Simulation summary

We ran r²SCAN on MnP-type PdSi (Pnma) (+1.5% uniaxial deformation along [010]) and found that its longest Pd bond length in the first coordination shell is 2.914 Å and its average transverse strain is -0.527 %.
We ran PBEsol on monoclinic CeZrPd₂Sb₂ (C2/m) (+3% uniaxial deformation along [112̄0]) and found that its longest Pd bond length in the first coordination shell is 2.923 Å and its average transverse strain is -1.013 %.